First-principles data

* TiNiAs [P4/nmm]: r2SCAN+rVV10 volume of the conventional unit cell (Z = 2) 81.90 Å³
* epsilon-Hf3N2: SevenNet-l3i5 (machine-learned potential) unit cell volume (hexagonal axes, Z = 3) 209.8 Å³, volume per atom 13.99 Å³
* O7Sr3Zr2 [I4/mmm]: r2SCAN meta-GGA unit cell volume 358.9 Å³, number of formula units Z 2, volume per atom 14.95 Å³
* WMoSe4 [Cm]: optB88-vdW cell volume V 258.7 Å³, number of formula units Z 2, volume per atom 21.56 Å³
* ruthenium monoboride [Immm]: MACE-MPA-0 (machine-learned potential) unit cell volume (Z = 4) 82.84 Å³, volume per atom 10.35 Å³
* Bi3O4Cl [P4/mmm]: r2SCAN meta-GGA volume of the unit cell (8 atoms) 140.1 Å³
* sodium metasilicate [Cmc2_1]: PET-OMat-S (machine-learned potential) volume of the unit cell (24 atoms) 319.1 Å³
* BaMgNH [R3m]: r2SCAN meta-GGA unit cell volume (hexagonal axes, Z = 3) 205.7 Å³, volume per atom 17.14 Å³